Computed values

With r2SCAN+rVV10, we obtain for amorphous Hf$_{25.1}$Ti$_{5.1}$Sc$_{3.7}$O$_{66}$ (remark: a learned potential made the glass) a harmonic phonon specific heat at 100 K of 0.126 J/g·K, a harmonic phonon specific heat at 150 K of 0.192 J/g·K, a harmonic phonon specific heat at 200 K of 0.245 J/g·K, a harmonic phonon specific heat at 250 K of 0.285 J/g·K, a harmonic phonon specific heat at 300 K of 0.314 J/g·K and a harmonic phonon specific heat at 400 K of 0.352 J/g·K. Calculations on amorphous FeSn with r²SCAN (remark: a learned potential made the glass; the alloy has partly unmixed) yield a harmonic phonon specific heat at 100 K of 0.203 J/g·K, a harmonic phonon specific heat at 150 K of 0.241 J/g·K, a harmonic phonon specific heat at 200 K of 0.259 J/g·K, a harmonic phonon specific heat at 250 K of 0.268 J/g·K, a harmonic phonon specific heat at 300 K of 0.273 J/g·K and a harmonic phonon specific heat at 400 K of 0.278 J/g·K. With r2SCAN+rVV10, we obtain for amorphous Al$_{22.1}$Si$_{11.7}$Na$_{6.4}$O$_{59.8}$ (remark: a learned potential made the glass) a harmonic phonon specific heat at 500 K of 1.01 J/g·K and a harmonic phonon specific heat at 600 K of 1.07 J/g·K. Calculations on amorphous Hf54Al46 oxynitride with 44% N with r2SCAN+rVV10 (remark: a learned potential made the glass) yield a harmonic phonon specific heat at 500 K of 0.404 J/g·K and a harmonic phonon specific heat at 600 K of 0.421 J/g·K. With r2SCAN+rVV10, we obtain for amorphous AsTeSe (atomic ratio As:Te:Se = 7:28:65) (remark: a learned potential made the glass) a harmonic phonon specific heat at 100 K of 0.208 J/g·K, a harmonic phonon specific heat at 150 K of 0.237 J/g·K, a harmonic phonon specific heat at 200 K of 0.250 J/g·K, a harmonic phonon specific heat at 250 K of 0.257 J/g·K, a harmonic phonon specific heat at 300 K of 0.261 J/g·K and a harmonic phonon specific heat at 400 K of 0.265 J/g·K. With r²SCAN, we obtain for amorphous FeCoB (atomic ratio Fe:Co:B = 72:8:20) (remark: a learned potential made the glass) a harmonic phonon specific heat at 500 K of 0.499 J/g·K and a harmonic phonon specific heat at 600 K of 0.508 J/g·K. Calculations on amorphous Si–Y–O–N (29.2 at.% Si, 10.8 at.% Y, 31.2 at.% O and 28.8 at.% N) with r2SCAN+rVV10 (remark: a learned potential made the glass) yield a harmonic phonon specific heat at 500 K of 0.752 J/g·K and a harmonic phonon specific heat at 600 K of 0.797 J/g·K. With r2SCAN+rVV10, we obtain for amorphous Al60Zn27P13 oxide (remark: a learned potential made the glass) a harmonic phonon specific heat at 500 K of 0.841 J/g·K and a harmonic phonon specific heat at 600 K of 0.884 J/g·K.